{"compound": "COPbSi", "space_group": "P3m1", "method": "rev-vdW-DF2", "volume of the unit cell (Z = 1) [Å³]": 58.25}
{"compound": "Pb₂Se₃Sn", "space_group": "I4/mmm", "method": "r²SCAN", "unit cell volume [Å³]": 345.5, "number of atoms in the cell": 12, "volume per atom [Å³]": 28.79}
{"compound": "O₈Pd₃Sn", "space_group": "Pm", "method": "r²SCAN", "conventional cell volume [Å³]": 268.8, "number of formula units Z": 2}
{"compound": "AsGa", "space_group": "P4₂/mnm", "method": "GFN1-xTB (tight binding)", "unit-cell volume (Z = 4) [Å³]": 203.0}
{"compound": "Fe₂P₃YZn", "space_group": "Cmcm", "method": "GGA-PBE", "unit cell volume (28 atoms) [Å³]": 487.5, "volume per atom [Å³]": 17.41}
{"compound": "BaPbGe2O6", "space_group": "Fm-3m", "method": "WC", "unit cell volume (Z = 4) [Å³]": 469.0}
{"compound": "AlCu", "space_group": "P4/mmm", "method": "DFT-LDA", "unit-cell volume (Z = 1) [Å³]": 25.12}
{"compound": "zinc-blende BeS", "method": "MACE-MPA-0 (machine-learned potential)", "volume of the conventional unit cell (8 atoms) [Å³]": 114.8}
{"compound": "AsGaOSi", "space_group": "P4/nmm", "method": "r²SCAN", "volume of the conventional unit cell (8 atoms) [Å³]": 136.5}
{"compound": "MnFePtCo", "space_group": "Imm2", "method": "MACE-MPA-0 (machine-learned potential)", "volume of the unit cell (8 atoms) [Å³]": 103.7}
{"compound": "SnGe5Pb2", "space_group": "Pmm2", "method": "GGA-PBEsol", "conventional cell volume [Å³]": 227.1, "number of formula units Z": 1}
{"compound": "BiO₆Pb₂Ru", "space_group": "Fm-3m", "method": "r²SCAN", "volume of the unit cell [Å³]": 592.5, "number of atoms in the cell": 40}
{"compound": "CoSnCl5F", "space_group": "P1", "method": "GGA-PBEsol", "volume of the conventional unit cell (8 atoms) [Å³]": 166.7}
{"compound": "alpha-cristobalite GeO₂", "space_group": "P4₁2₁2", "method": "r²SCAN", "volume of the unit cell [Å³]": 176.2, "number of formula units Z": 4}
{"compound": "C15 LaRu2", "space_group": "Fd-3m", "method": "HSE", "unit-cell volume [Å³]": 454.1, "number of atoms in the cell": 24, "volume per atom [Å³]": 18.92}
{"compound": "Cl₈SrY₂", "space_group": "P4/mmm", "method": "r²SCAN", "cell volume V [Å³]": 297.7, "number of formula units Z": 1}
{"compound": "In2Se3", "space_group": "Cm", "method": "r2SCAN+rVV10", "conventional cell volume (10 atoms) [Å³]": 260.0}
{"compound": "CoIr5Ga4", "space_group": "P4/mmm", "method": "r²SCAN", "unit cell volume (Z = 1) [Å³]": 136.7}
{"compound": "Be7C2N2", "space_group": "P-4m2", "method": "r²SCAN", "cell volume [Å³]": 74.80, "number of atoms in the cell": 11}
{"compound": "CrCs₂O₄", "space_group": "Pnma", "method": "vdW-DF3-opt2", "cell volume [Å³]": 579.9, "number of atoms in the cell": 28}
{"compound": "Na2CaMgBr6", "space_group": "R3", "method": "HSE", "cell volume V (hexagonal axes) [Å³]": 883.4, "number of formula units Z": 3}
{"compound": "ordered Hg₀.₅Zn₀.₅S₀.₃₇₅Te₀.₆₂₅", "space_group": "P3m1", "method": "GGA-PBEsol", "volume of the conventional unit cell (16 atoms) [Å³]": 443.7}
{"compound": "AgCsS₃Zr", "space_group": "Cmcm", "method": "r2SCAN+rVV10", "cell volume [Å³]": 599.5, "number of atoms in the cell": 24}
{"compound": "Pt₃Re", "space_group": "R-3m", "method": "r²SCAN", "unit cell volume (hexagonal axes, 12 atoms) [Å³]": 180.7}
{"compound": "Cu₂Si₂Sr", "space_group": "I4/mmm", "method": "GGA-PBEsol", "unit cell volume [Å³]": 168.1, "number of atoms in the cell": 10}
{"compound": "Bi₂O₇Si₂", "space_group": "C2/m", "method": "vdW-DF-C09", "unit cell volume (22 atoms) [Å³]": 306.5}
{"compound": "Cr₈Sn", "space_group": "I4/mmm", "method": "GGA-PBEsol", "unit cell volume [Å³]": 221.6, "number of formula units Z": 2}
{"compound": "GaIn₅P₄Sb₂", "space_group": "Pm", "method": "r²SCAN", "unit cell volume (12 atoms) [Å³]": 332.3}
{"compound": "Mg₂Na₂O₇Si₂", "space_group": "P-31m", "method": "PET-OMAD-S (machine-learned potential)", "unit-cell volume [Å³]": 139.8, "number of formula units Z": 1}
{"compound": "C₁₄H₁₃F₂N₃O₂S", "space_group": "P-1", "method": "r2SCAN+rVV10", "cell volume V [Å³]": 662.9, "number of atoms in the cell": 70}
{"compound": "rock-salt AgBr", "method": "r²SCAN", "unit cell volume (8 atoms) [Å³]": 193.4}
{"compound": "IrMoRhV", "space_group": "Pmmm", "method": "HSEsol", "unit cell volume [Å³]": 54.36, "number of atoms in the cell": 4}